DFT results

Mg2O4Zr [No. 12], mobile holes (h⁺); r2SCAN + SOC; maximum PF/τ at room temperature with a Seebeck coefficient of at least 100 μV/K in magnitude: 10 ×10¹⁰ W/(m K² s)
NaErS2 [R-3m], electrons; r2SCAN + SOC; peak thermoelectric power factor per relaxation time at room temperature: 13 ×10¹⁰ W/(m K² s); peak thermoelectric power factor per relaxation time at 600 K: 35 ×10¹⁰ W/(m K² s); peak thermoelectric power factor per relaxation time at 900 K: 63 ×10¹⁰ W/(m K² s)
LaS6Sc3 [No. 11], mobile holes (h⁺); HSE06 + SOC; peak thermoelectric power factor per relaxation time at room temperature: 3.9 ×10¹⁰ W/(m K² s); peak thermoelectric power factor per relaxation time at 600 K: 9.0 ×10¹⁰ W/(m K² s); peak thermoelectric power factor per relaxation time at 900 K: 13 ×10¹⁰ W/(m K² s)
Ir6Sn5B2 [P-62m], electrons; HSE06 + SOC; peak thermoelectric power factor per relaxation time at room temperature: 0.11 ×10¹⁰ W/(m K² s); peak thermoelectric power factor per relaxation time at 600 K: 0.097 ×10¹⁰ W/(m K² s); peak thermoelectric power factor per relaxation time at 900 K: 0.0034 ×10¹⁰ W/(m K² s)
Ba3Lu4O9 [No. 155], mobile holes (h⁺); r2SCAN + SOC (remark: The holes are so heavy that they may hop rather than move in bands, which the calculation assumes); peak thermoelectric power factor per relaxation time at room temperature: 6.2 ×10¹⁰ W/(m K² s); peak thermoelectric power factor per relaxation time at 600 K: 9.2 ×10¹⁰ W/(m K² s); peak thermoelectric power factor per relaxation time at 900 K: 10 ×10¹⁰ W/(m K² s)
InRbTe2 [No. 140], mobile holes (h⁺); r2SCAN + SOC; maximum PF/τ at room temperature with a Seebeck coefficient of at least 100 μV/K in magnitude: 6.8 ×10¹⁰ W/(m K² s)
Ag3VSeS3 [R3m], holes; HSE06 + SOC; maximum PF/τ at room temperature with a Seebeck coefficient of at least 100 μV/K in magnitude: 15 ×10¹⁰ W/(m K² s)
Al2BiSb [No. 122], electrons in the conduction band; HSE06 + SOC; maximum PF/τ at room temperature with a Seebeck coefficient of at least 100 μV/K in magnitude: 15 ×10¹⁰ W/(m K² s)
LiBNH5 [Pbca], holes; r2SCAN + SOC; peak thermoelectric power factor per relaxation time at room temperature: 19 ×10¹⁰ W/(m K² s); peak thermoelectric power factor per relaxation time at 600 K: 32 ×10¹⁰ W/(m K² s); peak thermoelectric power factor per relaxation time at 900 K: 40 ×10¹⁰ W/(m K² s)
O7PbTi3 [No. 11], electrons in the conduction band; HSE06 + SOC; peak thermoelectric power factor per relaxation time at room temperature: 12 ×10¹⁰ W/(m K² s); peak thermoelectric power factor per relaxation time at 600 K: 19 ×10¹⁰ W/(m K² s); peak thermoelectric power factor per relaxation time at 900 K: 23 ×10¹⁰ W/(m K² s)
Ba2MgS3 [No. 62], mobile holes (h⁺); HSE06 + SOC; peak thermoelectric power factor per relaxation time at room temperature: 5.4 ×10¹⁰ W/(m K² s); peak thermoelectric power factor per relaxation time at 600 K: 12 ×10¹⁰ W/(m K² s); peak thermoelectric power factor per relaxation time at 900 K: 17 ×10¹⁰ W/(m K² s)
CdGaPS [No. 160], electrons in the conduction band; HSE06 + SOC; peak thermoelectric power factor per relaxation time at room temperature: 1.5 ×10¹⁰ W/(m K² s); peak thermoelectric power factor per relaxation time at 600 K: 5.2 ×10¹⁰ W/(m K² s); peak thermoelectric power factor per relaxation time at 900 K: 18 ×10¹⁰ W/(m K² s)
cristobalite-like germanium diselenide [No. 122], mobile holes (h⁺); HSE06 + SOC; maximum PF/τ at room temperature with a Seebeck coefficient of at least 100 μV/K in magnitude: 6.4 ×10¹⁰ W/(m K² s)
columbite-type MgV2O6 [Pbcn], holes; HSE06 + SOC; peak thermoelectric power factor per relaxation time at 600 K: 17 ×10¹⁰ W/(m K² s); peak thermoelectric power factor per relaxation time at 900 K: 21 ×10¹⁰ W/(m K² s)
AgO2Pd [No. 10], mobile holes (h⁺); r2SCAN + SOC (remark: The undoped crystal's own electrons and holes change the coefficient by 10 μV/K or more up to 10¹⁸ per cm³ at 300 K, up to 10²⁰ at 600 K and up to 10²¹ at 900 K, and the second set's often at heavier doping and lower temperature too. Those values, of which some even have their sign reversed, hang on the gap, and on giving electrons and holes the same relaxation time. r2SCAN usually makes a gap too narrow. HSE06 gives these bands a gap of 1.23 eV); peak thermoelectric power factor per relaxation time at room temperature: 12 ×10¹⁰ W/(m K² s); peak thermoelectric power factor per relaxation time at 600 K: 27 ×10¹⁰ W/(m K² s); peak thermoelectric power factor per relaxation time at 900 K: 34 ×10¹⁰ W/(m K² s)
Ag2HgSnTe2S2 [Fmm2], holes; r2SCAN + SOC (remark: The undoped crystal's own electrons and holes change the coefficient by 10 μV/K or more up to 10¹⁹ per cm³ at 300 K, up to 10²⁰ at 600 K and up to 10²⁰ at 900 K, and the second set's often at heavier doping and lower temperature too. Those values, of which some even have their sign reversed, hang on the overlap, and on giving electrons and holes the same relaxation time. r2SCAN can close a real gap. HSE06 gives these bands a gap of 0.29 eV); peak thermoelectric power factor per relaxation time at room temperature: 22 ×10¹⁰ W/(m K² s); peak thermoelectric power factor per relaxation time at 600 K: 42 ×10¹⁰ W/(m K² s); peak thermoelectric power factor per relaxation time at 900 K: 52 ×10¹⁰ W/(m K² s)